DFT results

compound  symmetry  system  theory  remark  result
Tb2Ti2O5S2  No. 139  -  DFT (r2SCAN)  -  compression modulus 145 GPa
La2WN4  Fddd  -  DFT (r2SCAN)  -  main component V_zz of the EFG tensor at N -2.22 ×10²¹ V/m²; N quadrupolar asymmetry parameter η_Q 0.51; N quadrupolar coupling constant C_Q (absolute value) 1.10 MHz; highest N NQR frequency 0.965 MHz
wurtzite InP  No. 186  point defect V_In, in the growth limit that most favours this defect  r²SCAN+rVV10 with HSE06 band edges  -  formation energy (charge +1, Fermi level at VBM) 2.17 eV; formation energy (charge 0, Fermi level at VBM) 3.09 eV; formation energy (charge -2, Fermi level at VBM) 5.26 eV; formation energy (charge -3, Fermi level at VBM) 6.04 eV
La3NSe3  No. 12  -  r²SCAN+rVV10  -  E_form -2.18 eV per atom
Fe3Pd4  No. 12  -  DFT-PBEsol  -  average transport spin polarization P (phonon scattering only) 96 %; maximum spin polarization of the phonon-limited current over all directions 97 %; magnitude of the mean phonon-limited current spin polarization 96 %; minimum eigenvalue of the electron-phonon resistivity tensor ρ_e-ph at 300 K 2.88 μΩ-cm
Cu2HgSiTeS3  No. 8  electrons  r²SCAN with spin–orbit coupling  The undoped crystal's own electrons and holes change the coefficient by 10 μV/K or more up to 10¹⁸ per cm³ at 600 K and up to 10¹⁹ at 900 K, and the second set's often at heavier doping and lower temperature too. Those values hang on the gap, and on giving electrons and holes the same relaxation time. r2SCAN usually makes a gap too narrow. HSE06 gives these bands a gap of 1.21 eV  (PF/τ)_max (600 K, abs(S) ≥ 100 μV/K) 11 ×10¹⁰ W/(m K² s); (PF/τ)_max (900 K, abs(S) ≥ 100 μV/K) 25 ×10¹⁰ W/(m K² s)
NaCdAcBr6  No. 163  -  r²SCAN+rVV10  -  E above hull 91 meV per atom; E_coh per atom 3.41 eV per atom; calculated density 4.68 g/cc; DFT+SOC formation energy -1.718 eV per atom
HfIn  No. 123  (101) surface, top layer HfIn, then HfIn  DFT (r2SCAN)  -  outward shift δz of outer Hf atoms with respect to mid-slab -0.10 angstrom; outward shift δz of outer In atoms with respect to mid-slab 0.17 angstrom
Cs2K2OsO4  No. 12  -  DFT (r2SCAN)  -  Weiss temperature θ_W -7.3 K
TiSeS  No. 160  -  r²SCAN+rVV10  -  N(E_F) 0.13 per eV per atom
YMg5Ir  No. 63  -  DFT (r2SCAN)  -  absorptive part of the interband relative permittivity at 3 eV 11; absorptive part of the interband relative permittivity at 5 eV 3.2
GdMgIn  No. 189  -  DFT (r2SCAN)  -  average net Bader charge per Gd atom 1.33 e; average net Bader charge per Mg atom 1.33 e; average net Bader charge per In atom -2.66 e